First-principles data

At the r²SCAN+U level, MoSrF6 (No. 149) shows a hole effective mass along c of 14 m_e. At the r²SCAN level, RhZnLi2F8 (No. 65) shows an a-axis hole effective mass of 3.5 m_e, a hole effective mass along the b axis of 7.4 m_e and a hole effective mass along c of 11 m_e. According to r²SCAN+U, TlFe(PO4)2 (C2/m) has a hole eff. mass (18° from bc-plane normal) of 1.4 m_e, an effective mass of holes at 18° to the c-axis of 1.9 m_e and a hole effective mass along the b axis of 2.9 m_e. According to r²SCAN, Hg2Li3SbO6 (No. 12) has a hole effective mass along the b axis of 0.99 m_e, a mh at 20° to [100] of 1.4 m_e and a hole mass 20° off the ab-plane normal of 2.9 m_e.